Simulation summary

HSE gives Rh on Ti's site in amorphous TiO2 (mean over sites) (remark: this method failed its lab check; a learned potential made the glass) an effective correlation energy U (charge 0) of 0.50 eV, an effective correlation energy U (charge -1) of 1.12 eV and an effective correlation energy U (charge -2) of 0.39 eV.
r²SCAN predicts that Mn6C2N (space group P-31m) has a shear modulus of 94.4 GPa, a Young's modulus of 240 GPa, a Poisson ratio of 0.27, a density of 6.64 g/cm³, a hydrostatic bulk modulus of 176 GPa and a universal anisotropy index of 0.05.
N12 predicts that LaSnO2Br (space group Cm) (remark: doubtful) has a mean electron effective mass of 4.14 electron masses.
r²SCAN gives MgCdY6Sn4 (space group P4/mmm) a density of states within about 0.4 eV of the Fermi level of 0.736 states/eV per atom.
r²SCAN gives CsTcF5 (space group Imma) an electron mass (along a) of 0.42 m_e, an electron mass (along c) of 32 m_e and an electron mass (along b) of 43 m_e.
GGA-PBEsol gives ScAgTe2 (space group P-421m) a calculated band gap of 0.4 eV.
r2SCAN+rVV10 and r2SCAN gives trigonal Se (space group P3121) an electron Frohlich coupling of 0.123, an electron polaron binding of 2.1 meV, an electron polaron mass of 0.22 m_e, a hole Frohlich coupling of 0.205, a hole polaron binding of 3.5 meV and a hole polaron mass of 0.41 m_e.
r²SCAN gives Na2MnIr2S6 (space group C2/m) an electron density of states mass of 6.7 m_e, an effective density of conduction states at 300 K of 4.3e+20 per cm³, a distance to the next conduction band of its spin of 0.12 eV, a hole mass of 1.1 m_e, a hole density of states mass of 1.4 m_e and an effective density of valence states at 300 K of 4.2e+19 per cm³.
GGA-PBEsol gives Li5Nb8O16 (space group P-3m1) a formation energy of -2.5 eV per atom.
r2SCAN+rVV10 predicts that MnTa3Se8 (space group Imm2) has a calculated band gap of 0.0 eV.
r2SCAN+rVV10 with HSE06 band edges gives a Fm-3m Co2MnSi(110)/Fd-3m MgAl2O4(110) stack (remark: this method failed a lab check: a barrier's change between two metals on one substrate) an electron barrier of 3.07 eV and a hole barrier of 4.20 eV.
HSE gives MgZn5Se2Te4 (space group P3m1) a calculated widest gap near the Fermi level of 1.694 eV and a calculated gap between filled and empty levels of 1.694 eV.
r2SCAN+rVV10 gives ThGeI6 (space group P-31m) a field gradient Vzz (Th) of -7.71 ×10²¹ V/m², a field gradient's asymmetry (Th) of 0.00, a quadrupole coupling size (Th) of 580 MHz, a highest NQR line (Th) of 174 MHz, a field gradient Vzz (Ge) of -2.17 ×10²¹ V/m² and a field gradient's asymmetry (Ge) of 0.00.
r2SCAN+U predicts that CeMn2Ge4O12 (space group P4/nbm) has a mean Bader charge (Ce) of 2.53 e, a mean Bader charge (Mn) of 1.59 e, a mean Bader charge (Ge) of 2.48 e and a mean Bader charge (O) of -1.30 e.
r2SCAN with HSE06 band edges predicts that interstitial Si in Ca5Si2O8(CO3) (space group P21/c) (in the growth that favours it most) (remark: further charges may be stable) has a formation energy with Fermi level at valence band top (charge +4) of -3.98 eV, a formation energy with Fermi level at valence band top (charge +1) of 3.90 eV and a formation energy with Fermi level at valence band top (charge 0) of 7.53 eV.
GGA-PBEsol gives Sr2Cd2As3 (space group C2/m) (remark: doubtful: the gap is so narrow that the bands may be crossed or inverted) a calculated smallest direct gap of 0.184 eV.
r²SCAN gives DyZr3N2 (space group R-3m) a density of 7.56 g/cm³, an energy above competing phases of 123 meV/atom and a states at Fermi level of 0.81 per eV per atom.
HSE gives an AgInAl4Te8(001) slab (space group C2) (terminated by a half-occupied layer of Te over Al, Te, Te and InAl, from the bulk band edges) a surface electron affinity of 4.2 eV.
r2SCAN+rVV10 predicts that K3Y3ZrS8 (space group R-3m) has a field gradient Vzz (Zr) of 1.09 ×10²¹ V/m², a field gradient's asymmetry (Zr) of 0.00, a quadrupole coupling size (Zr) of 4.65 MHz and a highest NQR line (Zr) of 1.39 MHz.
HSE gives PbMg7S6Se2 (space group P3m1) a mean electron effective mass of 1.17 electron masses.
r2SCAN+U predicts that Li2CuW2O8 (space group P-1) has a quadrupole coupling size (Cu) of 93.1 MHz, a highest NQR line (Cu) of 47.0 MHz, a field gradient Vzz (W) of 27.3 ×10²¹ V/m² and a field gradient's asymmetry (W) of 0.57.
r2SCAN+rVV10 shifted to the HSE06 gap predicts that RbTl2HCl4 (space group Fmm2) has a refractive index at 589 nm (along a) of 1.97, a refractive index at 589 nm (along b) of 1.77 and a refractive index at 589 nm (along c) of 1.89.
HSE gives PbNb2O6 (space group C2/c) a calculated band gap of 4.1 eV.
r²SCAN gives CaAu3Ga4 (space group P4/mmm) an electrons per atom (filled shells, Au 5d) of 9.6, a band centre from the Fermi level (filled shells, Au 5d) of -5.33 eV, an electrons per atom (filled shells, Ga 4s) of 1.3, a band centre from the Fermi level (filled shells, Ga 4s) of -6.30 eV, an electrons per atom (filled shells, Ga 4p) of 2.2 and a band centre from the Fermi level (filled shells, Ga 4p) of -3.80 eV.